Calculated properties

Q: What does r2SCAN+rVV10 give for rhombohedral barium lanthanum scandium telluride (Ba3La3ScTe8) (R-3m, #166)?
A: The occupied Sc 3d band center relative to the Fermi level is -3.13 eV, the occupation n_5s per Te atom is 1.7, the occupied Te 5s band center relative to the Fermi level is -11.71 eV, the occupation n_5p per Te atom is 4.8 and the occupied Te 5p band center relative to the Fermi level is -3.40 eV.

Q: What does LDA+U give for trigonal Cd1 O6 Se1 Zr1 (P312, #149)?
A: The lowest ω_opt(Γ) (< 0 if imaginary) is -35.59 cm-1, the mean electronic dielectric constant ε_∞ is 4.796 and the direction-averaged n(0) is 2.190.

Task: estimate the DFT-r2SCAN result for TaV5C6 (C2/m).
Answer: bulk modulus B 304 GPa

Q: What does DFT-r2SCAN give for tetragonal SrRhAl6 intermetallic (P4/mmm, #123)?
A: The real dielectric function ε_1(633 nm) is -2.2 and the ε_2 at 633 nm is 14.

Task: estimate the HSE06 + SOC result for electrons in CsClO4 (Pnma).
Answer: Seebeck coefficient at 600 K and a carrier concentration of 1e+18 cm⁻³ -500 μV K⁻¹, Seebeck coefficient at 600 K and a carrier concentration of 1e+19 cm⁻³ -304 μV K⁻¹ and Seebeck coefficient at 600 K and a carrier concentration of 1e+20 cm⁻³ -129 μV K⁻¹

Task: estimate the mBEEF result for rhombohedral Ge1 Pb3 Se4 (R-3m, #166) (remark: doubtful).
Answer: conduction-band effective mass 0.16 m_0

Task: estimate the r2SCAN+rVV10 result for monoclinic cesium neptunium sulfide (Cs5NpS6) (C2/m, #12).
Answer: convex hull distance ΔE_hull 108 meV/atom, cohesion energy 3.60 eV per atom, mass density 4.25 g/cm³ and E_form (SOC) -1.350 eV per atom

Task: estimate the DFT-r2SCAN result for PrHo3S6 (P21/m).
Answer: specific heat at constant volume at 298 K 0.279 J g⁻¹ K⁻¹

Q: What does WC give for orthorhombic NbW3 intermetallic (Immm, #71)?
A: The density of states within about 0.2 eV of the Fermi energy is 0.401 states/eV per atom.

Q: What does r2SCAN+U+rVV10 give for tetragonal lithium manganese iodide (Li2MnI4) (I-42m, #121)?
A: The magnitude of the Mn spin magnetic moment with spin-orbit coupling is 4.51 μ_B.

Task: estimate the DFT-r2SCAN result for Ba5Sr2O5(O2)2 (P-1).
Answer: high-frequency dielectric constant ε_∞ 3.71, frequency of the softest optical mode at the Brillouin-zone center 41 cm-1 and highest zone-centre phonon wavenumber with the longitudinal-optical (LO) correction 946 cm-1

Q: What does r2SCAN+rVV10 give for rhombohedral potassium barium indium iodide (KBa2InI6) (R3, #146)?
A: The convex hull distance ΔE_hull is 91 meV/atom, the cohesion energy is 3.28 eV per atom, the mass density is 3.93 g/cm³ and the E_form (SOC) is -1.593 eV per atom.

Task: estimate the DFT-r2SCAN result for hexagonal Zr3RhIr2Al3 intermetallic (P-62m, #189).
Answer: minimum rhodium–aluminum bond distance d_min 2.53 Å, minimum iridium–aluminum bond distance d_min 2.71 Å and minimum zirconium–iridium bond distance d_min 2.79 Å

Q: What does r2SCAN with HSE06 band edges give for crystalline W3TaN4 on amorphous ZrO2 with 4.5 O/nm² between them (remark: a learned potential made the glass; doubtful)?
A: The p-type Schottky barrier height is 3.361 eV.

Task: estimate the DFT-r2SCAN result for orthorhombic ZrWMo14 intermetallic (Cmmm, #65).
Answer: density of states at the Fermi energy including spin-orbit interaction 0.48 per eV per atom

Task: estimate the DFT-HSE06 result for the random-alloy phase of AlAs0.969N0.031 (F-43m, #216).
Answer: calculated E_gap with SO coupling 1.93 eV, calculated bandgap bowing coefficient b 5.11 eV and E_g bowing b including spin-orbit effects 5.03 eV